DFT results

## copper(II) oxide (CuO) [P42/mmc, #131]
DFT-PBEsol results
lowest optical-branch frequency at the BZ center (negative for an imaginary mode): 175.9 cm⁻¹

## MoRu3RhAl3 [Amm2, #38]
DFT-PBEsol results
lowest optical-branch frequency at the BZ center (negative for an imaginary mode): 140.4 cm⁻¹
dimensionless electron–phonon coupling λ_el-ph: 0.165
electronic mean free path ℓ at 300 K: 12.69 nm

## CdHgZn2Se4 [Amm2, #38]
PET-OMat-S (machine-learned potential) results
lowest optical-branch frequency at the BZ center (negative for an imaginary mode): 25.85 cm⁻¹
Tr(κ_L)/3 at 300 K: 2.261 W/m-K
average lattice thermal conductivity of the isotopically pure crystal at 300 K: 2.292 W/m-K

## Mg2MnHgTe4 [P3m1, #156], using the Mg2CdHgTe4 cell parameters
DFT-HSE06 results
lowest optical-branch frequency at the BZ center (negative for an imaginary mode): 24.28 cm⁻¹

## LaPd5P [P4/mmm, #123]
DFT-PBEsol results
lowest optical-branch frequency at the BZ center (negative for an imaginary mode): 76.57 cm⁻¹
e-ph resistivity at 300 K (I ∥ ab): 34.33 uOhm cm
phonon resistivity ρ_ph parallel to c at T = 300 K: 30.43 uOhm cm
dimensionless electron–phonon coupling λ_el-ph: 0.343
electronic mean free path ℓ at 300 K: 8.021 nm

## K3Na6As2P [Immm, #71], biaxially strained by -1.5% in the (010) plane
DFT-PBEsol results
lowest optical-branch frequency at the BZ center (negative for an imaginary mode): 57.00 cm⁻¹

## Hf2Mo [Cmcm], +2% uniaxial strain along [010], other dimensions held
DFT-r2SCAN results
lowest optical-branch frequency at the BZ center (negative for an imaginary mode): 74.81 cm⁻¹

## PbCdSn2Se4 [Pmmm]
SevenNet-0 (machine-learned potential) results
lowest optical-branch frequency at the BZ center (negative for an imaginary mode): -56.99 cm⁻¹

## AgPS [Pnma, #62]
SevenNet-0 (machine-learned potential) results
lowest optical-branch frequency at the BZ center (negative for an imaginary mode): 19.87 cm⁻¹

## MgNbIrZn [F-43m, #216]
DFT-PBEsol results
lowest optical-branch frequency at the BZ center (negative for an imaginary mode): 115.3 cm⁻¹

## AgNCO [P21/m], +2% biaxial strain in the (001) plane, other dimensions held
rVV10 results
lowest optical-branch frequency at the BZ center (negative for an imaginary mode): 40.03 cm⁻¹

## NdCoSi3 [I4mm, #107]
SevenNet-0 (machine-learned potential) results
lowest optical-branch frequency at the BZ center (negative for an imaginary mode): 96.49 cm⁻¹

## Mo3S3Se2Te [P3m1, #156]
GFN1-xTB (tight binding) results
remark: doubtful: it relaxed to a cell whose proportions differ from the given one's by over 8%
lowest optical-branch frequency at the BZ center (negative for an imaginary mode): 19.61 cm⁻¹

## CoPt3O6 [Cmmm, #65]
DFT-HSE06 results
remark: not the ground state
lowest optical-branch frequency at the BZ center (negative for an imaginary mode): 103.8 cm⁻¹

## K2CdSnS4 [I-42m, #121], biaxially strained by +0.5% in the (110) plane
DFT-r2SCAN results
lowest optical-branch frequency at the BZ center (negative for an imaginary mode): 66.11 cm⁻¹
average high-frequency dielectric constant: 4.475
n_∞ (orientational average): 2.115

## CaCuO2 [P4/mmm, #123], biaxially strained by +3% in the (100) plane
DFT-HSE06 results
lowest optical-branch frequency at the BZ center (negative for an imaginary mode): 102.3 cm⁻¹

## hexagonal graphite (carbon), [1-100] axis strained uniaxially by -1%
r2SCAN+rVV10 results
lowest optical-branch frequency at the BZ center (negative for an imaginary mode): 47.11 cm⁻¹

## HfTaNbC3 [P4mm, #99]
PET-OMat-S (machine-learned potential) results
lowest optical-branch frequency at the BZ center (negative for an imaginary mode): 78.18 cm⁻¹

## LiTlGeF6 [P312]
PET-OMat-S (machine-learned potential) results
lowest optical-branch frequency at the BZ center (negative for an imaginary mode): 43.61 cm⁻¹

## SnSi7 [Amm2, #38], [001] axis strained uniaxially by +2.25%
DFT-r2SCAN results
lowest optical-branch frequency at the BZ center (negative for an imaginary mode): 68.48 cm⁻¹
Tr(κ_L)/3 at 300 K: 49.38 W/m-K
average lattice thermal conductivity of the isotopically pure crystal at 300 K: 54.83 W/m-K

## HfVSb [I4/mmm, #139]
PET-MAD-S 1.6 (machine-learned potential) results
lowest optical-branch frequency at the BZ center (negative for an imaginary mode): 57.20 cm⁻¹

## BaCaAg2As2 [P-3m1, #164], biaxially strained by -1% in the (11-20) plane
PET-MAD-S 1.6 (machine-learned potential) results
lowest optical-branch frequency at the BZ center (negative for an imaginary mode): 57.46 cm⁻¹

## HfNb [Fd-3m, #227]
DFT-r2SCAN results
lowest optical-branch frequency at the BZ center (negative for an imaginary mode): -31.18 cm⁻¹

## Mn3FeHg2Al2 [Fmmm, #69]
DFT-r2SCAN results
remark: doubtful
lowest optical-branch frequency at the BZ center (negative for an imaginary mode): 68.09 cm⁻¹

## ReRuRhGe [F-43m, #216]
HSE12 results
lowest optical-branch frequency at the BZ center (negative for an imaginary mode): -242.2 cm⁻¹

## HgZn2SSe2 [P3m1, #156]
Stillinger-Weber (force field) results
lowest optical-branch frequency at the BZ center (negative for an imaginary mode): 52.90 cm⁻¹

## In4PAsSb2 [Pmm2], -0.5% biaxial strain in the (001) plane
DFT-PBEsol results
lowest optical-branch frequency at the BZ center (negative for an imaginary mode): 32.59 cm⁻¹

## Au2Al2SeS3 [C2, #5]
DFT-HSE06 results
lowest optical-branch frequency at the BZ center (negative for an imaginary mode): -29.94 cm⁻¹

## Ta2Cu [I4/mmm, #139], using the Ta2Pt cell parameters
DFT-HSE06 results
lowest optical-branch frequency at the BZ center (negative for an imaginary mode): 89.73 cm⁻¹

## Sr2PtAl [R3m, #160], [11-20] axis strained uniaxially by -1%
MACE-MPA-0 (machine-learned potential) results
lowest optical-branch frequency at the BZ center (negative for an imaginary mode): 72.94 cm⁻¹

## Hg3SeTe2 [I-4m2], -2.25% uniaxial strain along [100]
DFT-PBEsol results
lowest optical-branch frequency at the BZ center (negative for an imaginary mode): 16.86 cm⁻¹

## Y2ScInN4 [Pmmm, #47]
DFT-PBEsol results
lowest optical-branch frequency at the BZ center (negative for an imaginary mode): 70.50 cm⁻¹